Hf2Ti4NiSb (Pm)
functional: r²SCAN
unit cell volume (8 atoms): 140.6 Å³

Sn2SeTe (Pmmn)
functional: HSE06
unit cell volume: 243.1 Å³
number of formula units Z: 2

Y5Si2O12 (C2/m)
functional: r²SCAN
unit cell volume (Z = 2): 461.5 Å³

Ba3PtO4 (I4/mmm)
functional: PET-MAD-S 1.6 (machine-learned potential)
unit cell volume: 290.3 Å³
number of atoms in the cell: 16

SrLaIr (P3m1)
functional: r²SCAN+rVV10
unit cell volume: 106.4 Å³
number of atoms in the cell: 3

Ba4Zr3PbO12 (Im-3m)
functional: SevenNet-0 (machine-learned potential)
unit cell volume: 624.9 Å³
number of formula units Z: 2

BeF2 (beryllium fluoride) (Fm-3m)
functional: LDA
unit cell volume: 89.38 Å³
number of formula units Z: 4

TaWNbP3 (Cm)
functional: r²SCAN
unit cell volume (Z = 2): 184.4 Å³

AlB4N4As (Cm)
functional: GFN1-xTB (tight binding)
unit cell volume (20 atoms): 248.9 Å³

TaSi2 (tantalum disilicide) (Cmcm)
functional: LDA
unit cell volume (Z = 4): 175.0 Å³

AlV3O6F2 (Pmm2)
functional: HSE06
unit cell volume (Z = 1): 122.2 Å³
volume per atom: 10.18 Å³

CuF2 (copper(II) fluoride) (Cmce)
functional: rVV10
unit cell volume: 142.4 Å³
number of formula units Z: 4
volume per atom: 11.86 Å³

Zn2PBr (I-42d)
functional: PET-MAD-S 1.6 (machine-learned potential)
unit cell volume (16 atoms): 374.3 Å³

MnRhO4 (P-42_1m)
functional: r²SCAN+U
unit cell volume: 117.8 Å³
number of atoms in the cell: 12

PdSb2 (palladium diantimonide) (Pa-3)
functional: PBEsol
unit cell volume: 269.8 Å³
number of formula units Z: 4

cubic spinel AgIn5S8 (F-43m)
functional: r²SCAN+rVV10
unit cell volume: 1273 Å³
number of atoms in the cell: 56

MgZn2SnSe4 (I-42m)
functional: SCAN+rVV10
unit cell volume (16 atoms): 424.8 Å³

HfZr2AuN (P4/mmm)
functional: optB86b-vdW
unit cell volume (Z = 1): 86.07 Å³
volume per atom: 17.21 Å³

LiInNpCl6 (P-31c)
functional: r²SCAN+U
unit cell volume: 545.9 Å³
number of formula units Z: 2
volume per atom: 30.33 Å³

AlBO3 (aluminum orthoborate) (C2/c)
functional: r²SCAN+U
unit cell volume (Z = 8): 299.6 Å³

BaScSi (P4/nmm)
functional: r²SCAN
unit cell volume: 175.2 Å³
number of formula units Z: 2

Sc4Ir3Pd (Cmmm)
functional: PET-OMat-S (machine-learned potential)
unit cell volume (Z = 2): 274.7 Å³
volume per atom: 17.17 Å³

NaSi (Pm-3m)
functional: vdW-DF-cx
unit cell volume: 41.18 Å³
number of formula units Z: 1
volume per atom: 20.59 Å³

LiSr4N2F3 (C2/m)
functional: r²SCAN
unit cell volume: 361.8 Å³
number of atoms in the cell: 20

Ti2MoNi (P4/mmm)
functional: TM
unit cell volume (Z = 1): 58.11 Å³
volume per atom: 14.53 Å³

Nb3CN2 (Immm)
functional: PET-MAD-S 1.6 (machine-learned potential)
unit cell volume (Z = 2): 132.8 Å³

Cs2SnSe3 (C2/m)
functional: r²SCAN+rVV10
unit cell volume (Z = 4): 945.4 Å³

ScFeIrRh (F-43m)
functional: PBEsol
unit cell volume (16 atoms): 233.3 Å³

Y4Ir3Pd (P4/mmm)
functional: HISS
unit cell volume: 160.4 Å³
number of atoms in the cell: 8

Ti4IrCo (P4/mmm)
functional: PBEsol
unit cell volume: 86.10 Å³
number of atoms in the cell: 6

Mg8Os3SiH18 (Pm-3m)
functional: r²SCAN
unit cell volume (30 atoms): 283.8 Å³

Lu2CoZn4Pb4 (Pmm2)
functional: PBE
unit cell volume: 241.3 Å³
number of atoms in the cell: 11
volume per atom: 21.93 Å³